First-principles data

Within r2SCAN+rVV10, the (100) surface plane of orthorhombic ordered MgTe0.5S0.5 (Pna21, orthorhombic) is found to have a surface energy of 0.55 J/m².
Within r2SCAN+rVV10, triclinic C8H24Ge2InP (P-1, triclinic) is found to have an energy above hull of 91 meV/atom, a cohesive energy of 3.81 eV/atom and a density of 1.89 g/cm³.
Within r2SCAN+rVV10 with HSE06 band edges, a sulfur-on-oxygen substitution (S_O) in orthorhombic PtOF2 (Pca21, orthorhombic) is found to have a unpaired electrons (charge +1) of 1 and a unpaired electrons (charge 0) of 0.00.
A nitrogen vacancy (V_N) in monoclinic CsLiCN2 (P2/c, monoclinic) (in the growth limit that most favours this defect) was studied in r2SCAN with HSE06 band edges, where its formation energy with Fermi level in mid gap equals 0.56 eV.
monoclinic Y2Mn2Te5 (Cm, monoclinic) was studied in r2SCAN+rVV10, where its magnetic moment equals 0.00 μB per atom.
An oxygen vacancy (V_O) in tetragonal zinc antimonite (P42/mbc, tetragonal) (Wyckoff position 8h (0.14, 0.4, 0), at the chemical potential limit most favourable to the defect) was studied in r2SCAN with HSE06 band edges (remark: further charges may be stable), where its formation energy with Fermi level at valence band top (charge +2) equals -2.61 eV, its formation energy with Fermi level at valence band top (charge +1) equals -0.35 eV and its formation energy with Fermi level at valence band top (charge 0) equals 1.69 eV.
orthorhombic VFeAs2 (Pmc21, orthorhombic) (↑↑↓↓ spin order) was studied in hybrid DFT (HSE06) (remark: doubtful), where its energy relative to the parallel start equals 4.519 meV per Fe atom.
cubic Fr2TlScF6 (Fm-3m, cubic) was studied in DFT (r2SCAN), where its electron effective mass equals 0.81 electron masses.
Within r2SCAN+rVV10, La2Br5 (P21/m) (at 300 K) is found to have a median free path (heat carriers) of 23 nm, a median speed (heat carriers) of 1.6 km/s and a median lifetime (heat carriers) of 13 ps.
A pair made of a lithium-on-zinc substitution and a lithium-on-zinc substitution (Li_Zn–Li_Zn) in monoclinic IGZO (P2/m, monoclinic) (alloy in an ordered configuration) was studied in hybrid DFT (HSE06) (remark: the host may rearrange around Li_Zn–Li_Zn(+1); a lower state of Li_Zn–Li_Zn(+1) may be missing; the host may rearrange around Li_Zn–Li_Zn(0)), where its transition level above valence band (+1/0) equals 0.39 eV and its transition level below conduction band (+1/0) equals 2.59 eV.
BeSiP2 (I-42d) was studied in DFT (r2SCAN), where its distance to the next valence band equals 0.00 eV.
tetragonal Ba2Pd4Sn3Ge (P-4m2, tetragonal) was studied in DFT (r2SCAN), where its electrons per atom (filled shells, Ba 5p) equals 6.0, its band centre from the Fermi level (filled shells, Ba 5p) equals -13.38 eV, its electrons per atom (filled shells, Pd 4d) equals 9.4, its band centre from the Fermi level (filled shells, Pd 4d) equals -3.13 eV, its electrons per atom (filled shells, Sn 5s) equals 1.5 and its band centre from the Fermi level (filled shells, Sn 5s) equals -7.34 eV.
The (110) surface plane of tetragonal Ti2Ag5 (I4/mmm, tetragonal) (10.2 Å thick layer) was studied in DFT (PBEsol), where its surface energy equals 1.54 J/m².
La3Ru3Ga (Cmcm) was studied in DFT (r2SCAN), where its states at the Fermi level equals 0.60 per eV per atom.
amorphous SiO2/HfO2 with a mixed-oxide dipole layer (50% Al, 50% Po) was studied in DFT (r2SCAN) (remark: a learned potential made the glass), where its added thickness equals 2.58 Å and its energy per cation from its crystalline oxide equals 0.135 eV.
Within DFT (r2SCAN), B19 TiPd is found to have a states at the Fermi level of 0.91 per eV per atom.
Within DFT (r2SCAN), the (0001) surface plane of rhombohedral CaY (R-3m, rhombohedral) is found to have a surface energy of 0.56 J/m².
Within DFT (r2SCAN), Zr2Co2Ni (Immm) is found to have a log moment slope with log volume of 4.45 and a hydrostatic bulk modulus of 151 GPa.
A zinc-on-aluminum substitution (Zn_Al) (site 3 of 3) in tetragonal Y2RhAl8 (P4/mmm, tetragonal) (with 12.5% zinc) was studied in PBEsol+DMFT, where its largest lasting moment of a d shell in the paramagnet equals 0.012 μB and its largest instantaneous moment of a d shell equals 1.072 μB.
cubic Sc31VAg32 (Im-3m, cubic) was studied in DFT (r2SCAN), where its shear modulus equals 31 GPa and its Young's modulus equals 83 GPa.
cubic Mn5AuS8 (F-43m, cubic) was studied in DFT (r2SCAN), where its interband ε2 (3 eV) equals 9.7 and its interband ε2 (5 eV) equals 6.2.
Within r2SCAN+rVV10, KCl(100)/Sr2TiO4(001) is found to have a work of separation of 0.297 J/m², a shortest distance across of 2.75 Å and an interface dipole of 0.0321 eV.
TeSe2 (R-3m) was studied in r2SCAN + spin-orbit coupling (remark: The undoped crystal's own electrons and holes change the coefficient by 10 μV/K or more up to 10¹⁹ per cm³ at 300 K, up to 10²⁰ at 600 K and up to 10²⁰ at 900 K, and the second set's often at heavier doping and lower temperature too. Those values, of which some even have their sign reversed, hang on the gap, and on giving electrons and holes the same relaxation time. r2SCAN usually makes a gap too narrow. HSE06 gives these bands a gap of 0.32 eV), where its undoped Seebeck coefficient with scattering by density of states (300 K) equals -266 μV/K, its undoped Seebeck coefficient with scattering by density of states (600 K) equals -147 μV/K and its undoped Seebeck coefficient with scattering by density of states (900 K) equals -105 μV/K.
TaNbSb4 (Cm) was studied in DFT (r2SCAN), where its quadrupole coupling size (Nb) equals 50.4 MHz and its highest NQR line (Nb) equals 8.33 MHz.